First-principles data

tetragonal intermetallic V4Fe5Ga [P4/mmm]
functional: r2SCAN
E above hull: 105 meV atom⁻¹
cohesive energy Ec: 4.55 eV per atom
electronic density of states at the Fermi level N(EF): 0.79 per eV per atom
γ_bare: 18.7 mJ/(mol K²)
density: 7.37 g/cm3

monoclinic intermetallic Ag3Au4Al2 [C2/m]
functional: r2SCAN
E above hull: 54 meV atom⁻¹
cohesive energy Ec: 3.45 eV per atom
electronic density of states at the Fermi level N(EF): 0.23 per eV per atom
γ_bare: 4.86 mJ/(mol K²)
density: 12.7 g/cm3
E_form (SOC): -0.184 eV per atom

trigonal potassium silver nickel fluoride K3Ag2NiF9 [P-3m1]
functional: r2SCAN+U
E above hull: 15 meV atom⁻¹
electronic density of states at the Fermi level N(EF): 0.11 per eV per atom
γ_bare: 3.9 mJ/(mol K²)
density: 4.16 g/cm3

orthorhombic intermetallic La2NiSn4 [Amm2]
functional: r2SCAN
E above hull: 0.0 meV atom⁻¹
cohesive energy Ec: 4.37 eV per atom
electronic density of states at the Fermi level N(EF): 0.43 per eV per atom
γ_bare: 7.07 mJ/(mol K²)
density: 7.30 g/cm3
E_form (SOC): -0.717 eV per atom

tetragonal intermetallic Sc9In2Ga [P4/mmm]
functional: r2SCAN
E above hull: 32 meV atom⁻¹
cohesive energy Ec: 4.02 eV per atom
electronic density of states at the Fermi level N(EF): 0.62 per eV per atom
γ_bare: 17.4 mJ/(mol K²)
density: 4.33 g/cm3

orthorhombic intermetallic Co5Zn3 [Cmmm]
functional: r2SCAN
E above hull: 89 meV atom⁻¹
cohesive energy Ec: 3.46 eV per atom
electronic density of states at the Fermi level N(EF): 0.45 per eV per atom
γ_bare: 8.56 mJ/(mol K²)
density: 8.66 g/cm3

tetragonal intermetallic Sc5Ni4Rh [P4/mmm]
functional: r2SCAN
E above hull: 3 meV atom⁻¹
cohesive energy Ec: 5.00 eV per atom
electronic density of states at the Fermi level N(EF): 0.57 per eV per atom
γ_bare: 13.4 mJ/(mol K²)
density: 5.92 g/cm3

orthorhombic scandium chromium boride ScCr2B6 [Immm]
functional: r2SCAN
E above hull: 105 meV atom⁻¹
cohesive energy Ec: 5.85 eV per atom
electronic density of states at the Fermi level N(EF): 0.36 per eV per atom
γ_bare: 7.65 mJ/(mol K²)
density: 4.50 g/cm3

monoclinic intermetallic La3Ga4Al2 [C2/m]
functional: r2SCAN
E above hull: 2 meV atom⁻¹
cohesive energy Ec: 4.10 eV per atom
electronic density of states at the Fermi level N(EF): 0.47 per eV per atom
γ_bare: 10.08 mJ/(mol K²)
density: 5.66 g/cm3

orthorhombic iron iridium silicide FeIrSi [Pnma]
functional: r2SCAN
E above hull: 101 meV atom⁻¹
cohesive energy Ec: 5.89 eV per atom
electronic density of states at the Fermi level N(EF): 0.57 per eV per atom
γ_bare: 4.05 mJ/(mol K²)
density: 12.07 g/cm3
E_form (SOC): -0.396 eV per atom

hexagonal lanthanum gold germanide LaAuGe [P-6m2]
functional: r2SCAN
E above hull: 29 meV atom⁻¹
cohesive energy Ec: 4.69 eV per atom
electronic density of states at the Fermi level N(EF): 0.61 per eV per atom
γ_bare: 4.32 mJ/(mol K²)
density: 9.37 g/cm3
E_form (SOC): -0.973 eV per atom

Nd7Co6Al7 [P4/mbm]
functional: r2SCAN
E above hull: 56 meV atom⁻¹
electronic density of states at the Fermi level N(EF): 0.43 per eV per atom
γ_bare: 20.4 mJ/(mol K²)
density: 6.44 g/cm3
net magnetisation without the 4f contribution: 0.00 μB per formula unit

monoclinic intermetallic Fe4NiPt3 [C2/m]
functional: r2SCAN
E above hull: 8 meV atom⁻¹
cohesive energy Ec: 5.33 eV per atom
electronic density of states at the Fermi level N(EF): 0.55 per eV per atom
γ_bare: 10.32 mJ/(mol K²)
density: 13.55 g/cm3
E_form (SOC): -0.275 eV per atom

Y2RhZn16 [R3m]
functional: r2SCAN
E above hull: 11 meV atom⁻¹
cohesive energy Ec: 2.28 eV per atom
electronic density of states at the Fermi level N(EF): 0.41 per eV per atom
γ_bare: 18.2 mJ/(mol K²)
density: 7.53 g/cm3

Nb2BC [Cmcm]
functional: r2SCAN
E above hull: 33 meV atom⁻¹
cohesive energy Ec: 7.40 eV per atom
electronic density of states at the Fermi level N(EF): 0.34 per eV per atom
γ_bare: 3.16 mJ/(mol K²)
density: 7.52 g/cm3

orthorhombic Ca2Co2RhIr2B4 [Fmmm]
functional: r2SCAN
E above hull: 81 meV atom⁻¹
cohesive energy Ec: 5.79 eV per atom
electronic density of states at the Fermi level N(EF): 0.42 per eV per atom
γ_bare: 10.8 mJ/(mol K²)
density: 8.61 g/cm3
E_form (SOC): -0.504 eV per atom

tetragonal intermetallic GdCoAl5 [P4/mmm]
functional: r2SCAN
E above hull: 21 meV atom⁻¹
cohesive energy Ec: 4.25 eV per atom
electronic density of states at the Fermi level N(EF): 0.24 per eV per atom
γ_bare: 4.06 mJ/(mol K²)
density: 4.85 g/cm3

Sr2Ca7Mg2 [C2/m]
functional: r2SCAN
E above hull: 91 meV atom⁻¹
cohesive energy Ec: 1.91 eV per atom
electronic density of states at the Fermi level N(EF): 1.10 per eV per atom
γ_bare: 28.5 mJ/(mol K²)
density: 1.83 g/cm3

BaCa3Mg [Pm-3m]
functional: r2SCAN
E above hull: 77 meV atom⁻¹
cohesive energy Ec: 1.96 eV per atom
electronic density of states at the Fermi level N(EF): 0.98 per eV per atom
γ_bare: 11.60 mJ/(mol K²)
density: 2.21 g/cm3

monoclinic potassium cobalt tantalum sulfide KCoTaS3 [P2_1/m]
functional: r2SCAN
E above hull: 18 meV atom⁻¹
cohesive energy Ec: 4.87 eV per atom
electronic density of states at the Fermi level N(EF): 0.16 per eV per atom
γ_bare: 2.34 mJ/(mol K²)
density: 5.09 g/cm3
E_form (SOC): -1.136 eV per atom

Fe2Rh3Ir4 [C2/m]
functional: r2SCAN
E above hull: 46 meV atom⁻¹
cohesive energy Ec: 6.09 eV per atom
electronic density of states at the Fermi level N(EF): 0.91 per eV per atom
γ_bare: 19.35 mJ/(mol K²)
density: 15.95 g/cm3
E_form (SOC): -0.080 eV per atom

monoclinic strontium platinum phosphide Sr3Pt2P4 [C2/m]
functional: r2SCAN
E above hull: 27 meV atom⁻¹
cohesive energy Ec: 4.52 eV per atom
electronic density of states at the Fermi level N(EF): 0.39 per eV per atom
γ_bare: 8.37 mJ/(mol K²)
density: 6.65 g/cm3
E_form (SOC): -1.140 eV per atom

Mg3Ag2Ga [P4/mmm]
functional: r2SCAN
E above hull: 16 meV atom⁻¹
cohesive energy Ec: 2.47 eV per atom
electronic density of states at the Fermi level N(EF): 0.27 per eV per atom
γ_bare: 3.78 mJ/(mol K²)
density: 5.45 g/cm3

monoclinic holmium sulfide Ho5S7 [C2/m]
functional: r2SCAN
E above hull: 3 meV atom⁻¹
electronic density of states at the Fermi level N(EF): 0.11 per eV per atom
γ_bare: 3.1 mJ/(mol K²)
density: 6.49 g/cm3